Computed values

compound	space group	theory	remark	magnetic moment per formula unit [μB]
Cd$_{12}$V	Im$\bar{3}$, No. 204	DFT (PBEsol)	another spin order may be lower	2.61
ZrSi$_2$	P4$_2$/nmc, No. 137	r2SCAN meta-GGA	-	0.00
Cr$_3$HfC$_2$N$_2$	R$\bar{3}$m, No. 166	DFT-LDA	not the ground state	2.50
Al$_{10}$Ga$_4$O$_{17}$	R$\bar{3}$m, No. 166	r2SCAN meta-GGA	-	0.00
Hg3Ta2(SO4)F10	Fdd2	r2SCAN+rVV10	-	0.00
Pd$_3$Cu$_2$O$_8$	C2/m, No. 12	r2SCAN+U	-	0.00
FeVTi	Amm2, No. 38	r2SCAN meta-GGA	-	0.00
Ce2Co2TiGeH2	P4mm	PBEsol+SOC	-	0.44